formula	space group	case	functional	remark	only stable charge state [e]
zinc-blende SiGe	-	B-on-Si substitution paired with a P-on-Si substitution, an ordered alloy	hybrid DFT (HSE06)	B_Si–P_Si(0) can rearrange into a lower defect; shallow levels aren't counted	0
diamond cubic Si	-	substitutional Al impurity paired with a substitutional Bi impurity	hybrid DFT (HSE06)	shallow levels aren't counted	0
Ge-I	-	substitutional Ga impurity paired with a substitutional P impurity	hybrid DFT (HSE06)	shallow levels aren't counted	0
zinc-blende GaAs	F-43m	B-on-Ga substitution paired with a C-on-As substitution	hybrid DFT (HSE06)	shallow levels aren't counted	-1
4H-SiC	P63mc	P on C's site	hybrid DFT (HSE06)	shallow levels aren't counted	1